First-principles data

When Ti3Co2In3 (P-62m) is calculated with r²SCAN, the resistivity times mean free path along worst axis is 36.4 ×10⁻¹⁶ Ω m².

When Pt2Sc3Si3 (Cmcm, #63) is calculated with r²SCAN, the resistivity times mean free path along worst axis is 44.7 ×10⁻¹⁶ Ω m².

When Y2IrAgC (P4/mmm) is calculated with r²SCAN, the resistivity times mean free path along worst axis is 22.3 ×10⁻¹⁶ Ω m².

When Ti3Zn (Pmmn) is calculated with r²SCAN, the resistivity times mean free path along worst axis is 30.3 ×10⁻¹⁶ Ω m².

We ran r²SCAN on Sn2Ga3Ni5 (Cmcm, #63) and found that its resistivity times mean free path along worst axis is 19.5 ×10⁻¹⁶ Ω m².

When Bi2Ga2In (P4/mbm, #127) is calculated with r2SCAN+rVV10, the resistivity times mean free path along worst axis is 18.7 ×10⁻¹⁶ Ω m².

When Zn16AuHf2 (R3m, #160) is calculated with r²SCAN, the resistivity times mean free path along worst axis is 21.6 ×10⁻¹⁶ Ω m².

We ran r²SCAN on Zr4HfN (C2/c, #15) and found that its resistivity times mean free path along worst axis is 42.8 ×10⁻¹⁶ Ω m².